Simulation summary

r2SCAN gives PdSeO3 (Pnma) a CBM effective mass of 1.20 m_e.

r2SCAN gives SnSiO4 (C2221) a CBM effective mass of 0.54 m_e.

r²SCAN+U predicts that Li5VO(PO4)2 (Ibam) has a CBM effective mass of 3.30 m_e.

PBEsol gives Pb2HfSrO6 (F-43m) a CBM effective mass of 0.36 m_e.

r²SCAN+rVV10 gives AgK5Sb2 (R-3m) a CBM effective mass of 0.22 m_e.

r²SCAN+rVV10 predicts that Al2MgH8 (P-3m1) has a CBM effective mass of 0.83 m_e.

AM05 gives Hg3HfSe2Br6 (P21/c) a CBM effective mass of 0.47 m_e.

mTASK predicts that MgTe (R-3m) has a CBM effective mass of 0.39 m_e.

r2SCAN gives Au2B2SeS3 (C2) a CBM effective mass of 0.31 m_e.

PBEsol gives LiZnPO4 (I-4) a CBM effective mass of 0.53 m_e.

rev-vdW-DF2 predicts that TaScO4 (P2_1) (sheared by +3% between the [100] and [010] axes) has a CBM effective mass of 2.08 m_e.

r²SCAN+rVV10 gives C12H12ClFN2O3 (P-1) a CBM effective mass of 9.90 m_e.

r²SCAN+rVV10 gives Rb6MoP4 (P63mc) a CBM effective mass of 2.10 m_e.

mBJ gives GeSe2 (I-42d) a CBM effective mass of 0.81 m_e.

r2SCAN predicts that Cu2PbSiS4 (P3_221) has a CBM effective mass of 0.97 m_e.

r2SCAN gives AuLa5S8 (I-4) a CBM effective mass of 0.78 m_e.